Q: What does HSE06 hybrid DFT give for YRhTe [F-43m]?
A: The unit cell volume is 271.1 Å³ and the number of formula units Z is 4.

Q: What does SevenNet-l3i5 (machine-learned potential) give for cubic Si3N4?
A: The unit cell volume (56 atoms) is 472.4 Å³.

Q: What does HSE06 hybrid DFT give for m-ZrO2?
A: The unit cell volume is 140.5 Å³ and the number of formula units Z is 4.

Q: What does DFT (PBEsol) give for Y2C [P63/mmc]?
A: The unit cell volume is 135.6 Å³ and the number of formula units Z is 2.

Task: estimate the r2SCAN meta-GGA result for Mg2Rh5H13 [P4/mmm].
Answer: unit cell volume 176.8 Å³, number of atoms in the cell 20 and volume per atom 8.840 Å³

Q: What does PET-OMat-S (machine-learned potential) give for InGe2Te3 [Immm]?
A: The unit cell volume (12 atoms) is 341.6 Å³.

Q: What does r2SCAN meta-GGA give for VCoO3 [#33]?
A: The unit cell volume is 413.2 Å³ and the number of atoms in the cell is 40.

Q: What does MACE-MPA-0 (machine-learned potential) give for ReWP4 [#8]?
A: The unit cell volume (Z = 2) is 171.8 Å³ and the volume per atom is 14.31 Å³.

Task: estimate the MACE-MPA-0 (machine-learned potential) result for SnCdZn2O4 [Pm].
Answer: unit cell volume 115.1 Å³ and number of atoms in the cell 8

Q: What does r2SCAN meta-GGA give for Sc2Ta2Os2Pt [I4/mmm]?
A: The unit cell volume is 235.1 Å³ and the number of atoms in the cell is 14.

Q: What does GFN1-xTB (tight binding) give for Ge3Si [#156]?
A: The unit cell volume is 189.6 Å³ and the number of formula units Z is 2.

Q: What does SevenNet-0 (machine-learned potential) give for MoCrO6 [#99]?
A: The unit cell volume (8 atoms) is 119.1 Å³.

Q: What does r2SCANh give for MnZnSi2O6 [#15]?
A: The unit cell volume (40 atoms) is 458.0 Å³ and the volume per atom is 11.45 Å³.

Task: estimate the r2SCAN meta-GGA result for SnCo4Y [#65].
Answer: unit cell volume (12 atoms) 189.6 Å³ and volume per atom 15.80 Å³

Q: What does SevenNet-0 (machine-learned potential) give for Zn3InGaO6 [R3m]?
A: The unit cell volume (hexagonal axes, 33 atoms) is 405.7 Å³ and the volume per atom is 12.29 Å³.

Q: What does optPBE-vdW give for BiKSTe [#160]?
A: The unit cell volume (hexagonal axes, Z = 3) is 391.7 Å³.